Computed values

According to r2SCAN+U, perovskite dysprosium chromite has a volume of the conventional unit cell (20 atoms) of 218.2 Å³. At the PET-OMat-S (machine-learned potential) level, nickel (Ni) shows a volume of the conventional unit cell (4 atoms) of 43.06 Å³. At the r2SCAN+rVV10 level, PbBiTe in P3m1 shows a volume of the conventional unit cell of 99.00 Å³, a number of formula units Z of 1 and a volume per atom of 33.00 Å³. At the AM05 level, orthorhombic magnesium chromate (MgCrO₄) in Cmcm, no. 63 shows a volume of the conventional unit cell (Z = 4) of 298.9 Å³ and a volume per atom of 12.45 Å³. According to HSE06, orthorhombic BeZn₃SeTe₂S in Pmm2, no. 25 has a volume of the conventional unit cell of 187.7 Å³ and a number of formula units Z of 1. According to r2SCAN, triclinic NaSrPaZrO₆ in P1̄, no. 2 has a volume of the conventional unit cell of 286.6 Å³, a number of atoms in the cell of 20 and a volume per atom of 14.33 Å³. According to PBEsol, trigonal MgPb₃Zn₂Te₆ in P3m1, no. 156 has a volume of the conventional unit cell of 434.7 Å³ and a number of atoms in the cell of 12. At the r2SCAN level, hexagonal Zr₅Sn₃P in P6₃/mcm, no. 193 shows a volume of the conventional unit cell of 381.2 Å³ and a number of atoms in the cell of 18. According to HSEsol, triclinic GdHg₁₆Be₃PSe₁₉ in P1, no. 1 has a volume of the conventional unit cell of 1048 Å³ and a number of formula units Z of 1. According to SOGGA11, Pb3SnSe4 in R-3m has a volume of the conventional unit cell (hexagonal axes) of 663.8 Å³ and a number of formula units Z of 3. According to vdW-DF, rhombohedral LaCuAl₄Ge₂ in R3̄m, no. 166 has a volume of the conventional unit cell (hexagonal axes) of 508.4 Å³ and a number of atoms in the cell of 24. According to PET-MAD-S 1.6+D3(BJ) (machine-learned potential), monoclinic Sb₄TeSe₅ in Cm, no. 8 has a volume of the conventional unit cell of 561.6 Å³ and a number of formula units Z of 2.